Crystal	Space group	Case	Theory	Remark	Result
Ti2VS4	C2/m, no. 12	-	r2SCAN	-	modulus of rigidity 60.5 GPa; Young's modulus E 145 GPa; Poisson's ratio ν 0.20; D_calc 3.82 g/cc; bulk modulus B 81.0 GPa; universal elastic anisotropy index 0.30
Li2BaSbH	Cmcm, no. 63	-	r2SCAN shifted to the HSE06 gap	-	calculated E_onset − E_g 0.43 eV; direct-transition absorption onset at α = 10 × 10⁴ cm⁻¹ 2.40 eV; coefficient of direct absorption for 589 nm light 4.2 per μm; limiting efficiency of a 0.5-micrometre-thick solar cell based on the direct absorption spectrum 21.0 %
junction between Al0.0625In0.9375P and Ga0.1875In0.8125P grown on InP(001)	-	-	HSE06 with spin–orbit coupling	-	conduction band offset (Ga0.1875In0.8125P relative to Al0.0625In0.9375P) -0.023 eV; valence band offset (Al0.0625In0.9375P relative to Ga0.1875In0.8125P) -0.092 eV; calculated band gap E_g of Al0.0625In0.9375P 1.483 eV; calculated band gap E_g of Ga0.1875In0.8125P 1.368 eV
TiMn2Fe5	I4/mmm, no. 139	under 5 GPa	LDA	-	net spin moment 0.33 μB/atom
CaMg2(PO4)2	P-3, no. 147	-	r2SCAN	-	C15 2.6 GPa
Pb8Y6OF32	R-3, no. 148	-	r2SCAN	-	energy above hull (E_hull) 22 meV per atom; cohesive energy (E_coh) 5.15 eV per atom; D_calc 6.79 g/cc; formation energy with SOC -3.424 eV per atom
ZnAlON	Pca21, no. 29	free holes	HSE06 with spin–orbit coupling	-	thermoelectric power at 900 K and a carrier density of 1e+18 cm⁻³ 748 μV K⁻¹; thermoelectric power at 900 K and a carrier density of 1e+19 cm⁻³ 550 μV K⁻¹; thermoelectric power at 900 K and a carrier density of 1e+20 cm⁻³ 354 μV K⁻¹; thermoelectric power at 900 K and a carrier density of 1e+21 cm⁻³ 175 μV K⁻¹
BaIr	P63/mmc, no. 194	-	r2SCAN+rVV10	-	reflectivity for light of wavelength 450 nm 37 %; reflectivity for light of wavelength 550 nm 36 %; reflectivity for light of wavelength 633 nm 37 %; reflectivity for light of wavelength 650 nm 39 %
ferroelectric LiNbO3	R3c, no. 161	Ti-on-Li substitution (Ti(Li))	r2SCAN with HSE06 band edges	further charges may be stable	zero-phonon line for hole capture in charge state +2 3.91 eV; d_FC (hole capture, initial charge state +2) 0.69 eV; mean energy of the phonons coupled to hole capture by a centre of charge +2 80 meV; lower limit on the Huang–Rhys factor for hole capture by a center of charge +2 8.7; classical hole capture barrier from the configuration coordinate diagram (initial charge +2) 3.75 eV; PL peak position for radiative hole capture by the +2 charge state 3.22 eV
AgNiCrF6	P-31c, no. 163	-	r2SCAN+U	-	F 2p electron count per atom (filled states) 5.7; normalized first moment of the occupied F 2p projected density of states about the VBM -4.61 eV
Al5As3S3	Pmm2, no. 25	As-on-S antisite (As(S)), 2h site at (0.5, 0.34, 0.27)	r2SCAN with HSE06 band edges	-	unpaired-spin count for q = 0 1; unpaired-spin count for q = -1 0.00
alpha-BaZn2As2	-	Zn-on-As antisite (Zn(As)), Wyckoff position 4c at (0.48, 0.25, 0.66), growth conditions giving the defect its lowest formation energy	r2SCAN with HSE06 band edges	further charges may be stable	formation energy (charge 0, Fermi level at VBM) 1.62 eV; formation energy (charge -1, Fermi level at VBM) 1.86 eV; formation energy (charge -2, Fermi level at VBM) 2.79 eV; formation energy (charge -3, Fermi level at VBM) 4.10 eV
Li3Au3H4F2	Cm, no. 8	-	SevenNet-l3i5+D3(BJ) (machine-learned potential)	doubtful: the cell and its end members may not have kept one structure	E_mix (ref. LiAuH2 and LiAuF2, both R-3m) -3.629 meV per atom
LaBO3	R3m, no. 160	-	HSE06	-	formation enthalpy -3.14 eV per atom
SrHf(PO4)2	C2/c	-	r2SCAN	-	energy above hull (E_hull) 4 meV per atom; cohesive energy (E_coh) 6.22 eV per atom; D_calc 4.55 g/cc; formation energy with SOC -3.083 eV per atom
Sr2FeTiO6	Fm-3m, no. 225	-	r2SCAN+U	-	reflectivity for light of wavelength 450 nm 17 %; reflectivity for light of wavelength 550 nm 10 %; reflectivity for light of wavelength 633 nm 6 %; reflectivity for light of wavelength 650 nm 6 %
La8Co2In	C2/m, no. 12	-	r2SCAN	-	C11 58.7 GPa; C12 32.3 GPa; C13 25.7 GPa; C22 40.8 GPa; C23 19.3 GPa; C33 64.8 GPa
Ca6Mg2Rh	Fm-3m, no. 225	-	r2SCAN	-	absorption cross section per unit volume of a small sphere in water from 400 to 700 nm 57 μm²/μm³; absorption cross section per unit volume of a small sphere in water from 700 to 1350 nm 4.8 μm²/μm³
CaAg3Sb2	Immm, no. 71	-	r2SCAN	-	formation enthalpy -0.32 eV per atom
YbIrSn	P-62m, no. 189	-	r2SCAN	-	absorption cross section per unit volume of a small sphere in water from 400 to 700 nm 17 μm²/μm³; absorption cross section per unit volume of a small sphere in water from 700 to 1350 nm 5.6 μm²/μm³
Sr3SSe2	P-3m1, no. 164	under 2 GPa	PBEsol	-	static dielectric constant κ 10.9
Sc4O4Se3	Amm2, no. 38	free holes	r2SCAN with spin–orbit coupling	The undoped crystal's own electrons and holes change the coefficient by 10 μV/K or more up to 10¹⁸ per cm³ at 900 K, and the second set's often at heavier doping and lower temperature too. Those values hang on the gap, and on giving electrons and holes the same relaxation time. r2SCAN usually makes a gap too narrow. HSE06 gives these bands a gap of 1.39 eV	thermoelectric power at 300 K and a carrier density of 1e+18 cm⁻³ 498 μV K⁻¹; thermoelectric power at 300 K and a carrier density of 1e+19 cm⁻³ 311 μV K⁻¹; thermoelectric power at 300 K and a carrier density of 1e+20 cm⁻³ 178 μV K⁻¹; thermoelectric power at 300 K and a carrier density of 1e+21 cm⁻³ 40 μV K⁻¹
AsTe	C2, no. 5	-	r2SCAN+rVV10	-	conduction-band effective mass 0.43 m₀
Sn3TiS2Se3	P3m1, no. 156	-	optB88-vdW	-	calculated band gap 0.00 eV
MgHg4Se5	I-4m2, no. 119	free holes	r2SCAN with spin–orbit coupling	The undoped crystal's own electrons and holes change the coefficient by 10 μV/K or more up to 10¹⁹ per cm³ at 300 K, up to 10²⁰ at 600 K and up to 10²⁰ at 900 K, and the second set's often at heavier doping and lower temperature too. Those values, of which some even have their sign reversed, hang on the gap, and on giving electrons and holes the same relaxation time. r2SCAN can close a real gap. HSE06 gives these bands a gap of 0.32 eV	thermoelectric power at 600 K and a carrier density of 1e+18 cm⁻³ -70 μV K⁻¹; thermoelectric power at 600 K and a carrier density of 1e+20 cm⁻³ 191 μV K⁻¹; thermoelectric power at 600 K and a carrier density of 1e+21 cm⁻³ 88 μV K⁻¹
CCl2F2	Fdd2	at 4 GPa	HSE06+BSE	-	binding energy of the lowest Q = 0 exciton 2.851 eV; 589 nm refractive index with excitonic contributions included 1.710
SrSc2S4	Pnma	at 600 K	r2SCAN	-	cubic anharmonic force as a percentage of the harmonic force at classical thermal displacements 24; percentage contribution of four-phonon processes to the scattering of heat-carrying phonons 10; wave-like tunneling share of κ_L in percent 21
Mg3Pt2Ga3	Cmcm	-	r2SCAN	-	minimum Pt–Ga interatomic distance 2.49 Å; minimum Mg–Ga interatomic distance 2.72 Å; minimum Mg–Pt interatomic distance 2.76 Å
ZnSnO3	Amm2	-	r2SCAN	-	V/N 16.7 Å³ per atom
CrNbSe5	P21/m, no. 11	-	r2SCAN+rVV10	-	net spin moment 0.41 μB/atom
LaWO4	C2/c, no. 15	+2% (010) biaxial strain	rMS-RPBEl	-	density of states N(E) averaged over approximately E_F ± 0.4 eV 0.467 states/eV per atom
Mg3ZnO4	P4/mmm, no. 123	(111) face, ZnO-terminated, with MgO beneath, from the bulk band edges	r2SCAN	-	surface ionization potential (IP) 4.95 eV